At the PET-OMat-S (machine-learned potential) level, tetragonal ZnAg2Pd2 (I4/mmm, tetragonal) shows an elastic stiffness constant C44 of 61.92 GPa, a Poisson's ratio (Voigt–Reuss–Hill average) of 0.342, a polycrystalline longitudinal sound velocity of 4.054 km/s, a transverse wave speed c_T in a polycrystalline solid of 1.987 km/s and a θ_D^el of 264.0 K.
At the DFT-r2SCAN level, LaB6 (Pm-3m) shows an elastic stiffness constant C44 of 97.3 GPa and an elastic stiffness constant C66 of 97.3 GPa. As measured, it has a C44 of 84 GPa (single crystal, 200 K, ultrasonic).